DFT results

According to r²SCAN, BaAu3In3 [Pmmn] has a reflectance (450 nm) of 59 %, a reflectance (550 nm) of 57 %, a reflectance (633 nm) of 63 % and a reflectance (650 nm) of 66 %.
According to r²SCAN+rVV10, SnBiAs2 [R-3m] has a reflectance (450 nm) of 87 %, a reflectance (550 nm) of 85 %, a reflectance (633 nm) of 84 % and a reflectance (650 nm) of 83 %.
At the r²SCAN level, Sr2Ir3As4 [Fmmm] shows a reflectance (450 nm) of 47 %, a reflectance (550 nm) of 43 %, a reflectance (633 nm) of 43 % and a reflectance (650 nm) of 42 %.
At the r²SCAN level, ScCo2Al [P4/mmm] shows a reflectance (450 nm) of 46 %, a reflectance (550 nm) of 53 %, a reflectance (633 nm) of 52 % and a reflectance (650 nm) of 52 %.